Simulation summary

| compound | symmetry | functional | remark | result |
|---|---|---|---|---|
| AlB5N6 | Amm2, #38 | GFN1-xTB (tight binding) | doubtful: it relaxed to a cell whose proportions differ from the given one's by over 8% | cell volume V (24 atoms) 263.9 Å³ |
| Ba2SrGe2 | C2/c, #15 | DFT-r2SCAN | - | cell volume 745.0 Å³; number of formula units Z 4 |
| Cs3VSe4 | Pnma, #62 | r2SCAN+rVV10 | - | cell volume (32 atoms) 1183 Å³ |
| InTi7Si8O28 | C2, #5 | r2SCAN+U | - | unit cell volume 983.0 Å³; number of atoms in the cell 88 |
| Pt2AuSn4 | R-3m, #166 | DFT-PBEsol | - | unit-cell volume (hexagonal axes) 456.4 Å³; number of formula units Z 3 |
| Rb2ScAgCl6 | P4/mmm | DFT-PBEsol | - | unit cell volume 271.9 Å³; number of atoms in the cell 10 |
| Hf4N | Pm-3m, #221 | revTPSS | - | cell volume (Z = 1) 88.96 Å³ |
| Rb2Mg3Cl8 | C2/m, #12 | r2SCAN+rVV10 | - | volume of the conventional unit cell 715.5 Å³; number of formula units Z 2 |
| InAl3P4 | Pmm2, #25 | GFN1-xTB (tight binding) | - | cell volume (8 atoms) 181.3 Å³ |
| SrNiPb2 | Cmcm, #63 | PET-OMAD-S (machine-learned potential) | - | volume of the unit cell (Z = 4) 418.8 Å³ |
| InP | P42/mnm, #136 | GFN1-xTB (tight binding) | - | unit cell volume 226.6 Å³; number of formula units Z 4 |
| K3B6O10Br | R3m, #160 | DFT-r2SCAN | - | unit cell volume (hexagonal axes, Z = 3) 784.2 Å³; volume per atom 13.07 Å³ |
| InGa3Te3Se | P3m1, #156 | rVV10 | - | volume of the conventional unit cell 252.3 Å³; number of formula units Z 1 |
| PbGe2O6 | P42/mnm | DFT-r2SCAN | - | unit-cell volume 193.5 Å³; number of atoms in the cell 18 |
| In2PSb | I-42d, #122 | DFT-r2SCAN | - | cell volume V 481.4 Å³; number of formula units Z 4 |
| Ag2AlGaTe4 | I-4, #82 | DFT-PBEsol | - | volume of the conventional unit cell 477.9 Å³; number of formula units Z 2 |
| Li3CuV4O12 | C2 | DFT-r2SCAN | - | unit-cell volume 463.6 Å³; number of formula units Z 2; volume per atom 11.59 Å³ |
| Sr2RuNbO6 | P4/mmm, #123 | DFT-PBE | - | cell volume V (Z = 1) 129.7 Å³ |
| Ru2SnSeS2 | Pc, #7 | PET-MAD-S 1.6 (machine-learned potential) | - | unit cell volume 214.8 Å³; number of formula units Z 2; volume per atom 17.90 Å³ |
| L10 NiPt | P4/mmm | DFT-PBE | - | cell volume (2 atoms) 26.78 Å³; volume per atom 13.39 Å³ |
| Rb2CuCl4 | Cmce, #64 | HSE06+D3 | - | unit cell volume (Z = 4) 769.4 Å³ |
| TiHfC2 | P4/mmm, #123 | PW91 | - | volume of the conventional unit cell 46.07 Å³; number of atoms in the cell 4 |
| Ba3Sc2ZrS7O2 | C2/m | DFT-r2SCAN | - | volume of the conventional unit cell 675.9 Å³; number of formula units Z 2 |
| Sn7VO16 | Immm, #71 | r2SCANh | - | unit-cell volume (Z = 2) 560.2 Å³; volume per atom 11.67 Å³ |
| SrZn3O4 | Pm-3m, #221 | AM05 | - | conventional cell volume (Z = 1) 95.16 Å³ |
| LaScSi2O7 | C2, #5 | DFT-PBEsol | - | unit cell volume (22 atoms) 279.3 Å³ |
| SbOBr | P21, #4 | r2SCAN+D4 | - | volume of the conventional unit cell (6 atoms) 134.2 Å³ |
| Cu2ScInS4 | P2221, #17 | MACE-MPA-0 (machine-learned potential) | - | cell volume V 346.8 Å³; number of atoms in the cell 16; volume per atom 21.68 Å³ |
| CuVS3 | C2221, #20 | DFT-r2SCAN | - | conventional cell volume (20 atoms) 453.2 Å³ |
| Ca3Ga | Fm-3m, #225 | DFT-r2SCAN | - | volume of the unit cell 484.8 Å³; number of atoms in the cell 16; volume per atom 30.30 Å³ |
| La3Pd4 | R-3, #148 | DFT-r2SCAN | - | unit cell volume (hexagonal axes) 986.6 Å³; number of formula units Z 6 |
| hcp Zn | P63/mmc | optB88-vdW | - | cell volume 30.09 Å³; number of atoms in the cell 2 |